Calculated properties

formula & space group & system & theory & remark & result \\
\hline
I41/amd BaCu2O2(001) on Pm-3m PbTiO3(100) & - & - & r2SCAN+rVV10 with HSE06 band edges & - & VBO (BaCu2O2 − PbTiO3) 0.39 eV; CBO (BaCu2O2 − PbTiO3) 0.27 eV \\
BaSrCaMgSi2O8 & P3m1 & - & r²SCAN & - & modulus of rigidity 69.0 GPa; Young's modulus of elasticity 172 GPa; lateral contraction ratio ν 0.25; density ρ 4.40 g/cc; inverse volume compressibility 112 GPa; universal anisotropy index (5G_V/G_R + K_V/K_R − 6) 0.19 \\
InAgHf2 & P4/mmm & - & r²SCAN & - & L* 74; a* value 5; b* value 4; CIE 1976 a,b chroma 6 \\
Ge2BiSbS2Te3 & Cm & - & rev-vdW-DF2 & - & directional harmonic mean hole mass ⟨1/m_h*⟩⁻¹ 0.416 m₀; alloy formation enthalpy from the R3m parent compounds Ge2Bi2S2Te3 and Ge2Sb2S2Te3 -0.862 meV/atom \\
Ga3Zn2Nd2 & Cmcm & - & r²SCAN & - & volume per atom 21.1 Å³ per atom \\
VOF2 & C2 & - & r2SCAN+U & - & Pugh ratio (K/G) 0.72; compressional wave velocity 5.03 km/s; transverse speed of sound 3.51 km/s; average acoustic velocity 3.81 km/s; Debye temperature 490 K; lower limit of lattice thermal conductivity 1.2 W m⁻¹ K⁻¹ \\
amorphous Fe45Co28Zr12B15 (at.%) & - & - & r²SCAN & a learned potential made the glass & density ρ 7.57 g/cc \\
Zn2Rh3Zr3 & P63/mcm & - & r²SCAN & - & Fermi-level density of states 0.69 per eV per atom \\
RhPrGe3 & I4mm & (110) surface & r²SCAN & - & electron work function 4.06 eV \\
Al2SiSe & I-42d & electrons & r2SCAN with spin–orbit coupling & - & Seebeck coefficient α for a doping density of 1e+18/cm³ at 600 K -551 μV K⁻¹; Seebeck coefficient α for a doping density of 1e+19/cm³ at 600 K -355 μV K⁻¹; Seebeck coefficient α for a doping density of 1e+20/cm³ at 600 K -178 μV K⁻¹; Seebeck coefficient α for a doping density of 1e+21/cm³ at 600 K -59 μV K⁻¹ \\
Pd5ZnP & P4/mmm & - & r²SCAN & - & real dielectric function ε_1(633 nm) -4.0; imaginary relative permittivity (2nk) at 633 nm 25 \\
Ti4ZrFe5 & P4/mmm & - & GGA-PBEsol & - & lowest optical-branch frequency at the BZ center (negative for an imaginary mode) 65.86 cm-1 \\
AgH4C2N3O2 & P21/c & - & revPBE0 & - & computed minimum direct energy gap 4.640 eV \\
USbBi & P4/nmm & - & GGA-PBEsol & - & unit-cell edge length a 4.344 angstrom; cell length c 8.645 angstrom; density ρ 11.58 g/cc; mean nearest-neighbour (NN) spacing 3.066 angstrom; minimum first-shell coordination distance d_min of Bi 3.072 angstrom; d_max from Bi to its first coordination shell 3.745 angstrom \\
Tl3Ba2PaS6 & C2/m & - & r2SCAN+rVV10 & - & 11 component of the elastic stiffness tensor in Voigt notation 71.8 GPa; 12 component of the elastic stiffness tensor in Voigt notation 24.9 GPa; 13 component of the elastic stiffness tensor in Voigt notation 27.2 GPa; 22 component of the elastic stiffness tensor in Voigt notation 61.3 GPa; 23 component of the elastic stiffness tensor in Voigt notation 20.7 GPa; 33 component of the elastic stiffness tensor in Voigt notation 47.8 GPa \\
WSi3C4 & Amm2 & -3% biaxial strain in the (001) plane & GFN1-xTB (tight binding) & - & lowest optical-branch frequency at the BZ center (negative for an imaginary mode) 120.9 cm-1 \\